First-principles data

[DFT (PBEsol)] Rh3Cu2 (R-3m): unit cell volume (hexagonal axes) = 192.2 Å³, number of atoms in the cell = 15, volume per atom = 12.81 Å³